PdCaF₄ [P2₁/c, #14] by r2SCAN -> shortest Pd–F distance 2.15 angstrom, shortest Ca–F distance 2.24 angstrom
TaTe3 [P21/m] by r2SCAN+rVV10 -> shortest Ta–Te distance 2.83 angstrom, Te–Te nearest-neighbor distance 2.85 angstrom
ordered K₀.₂₅Na₀.₇₅Cl [Cmmm, #65] by r2SCAN+rVV10 -> shortest Na–Cl distance 2.77 angstrom, shortest K–Cl distance 2.99 angstrom
Co₂HfSc₂ [C2/c, #15] by r2SCAN -> Co–Co nearest-neighbor distance 2.21 angstrom, shortest Hf–Co distance 2.50 angstrom, shortest Sc–Co distance 2.80 angstrom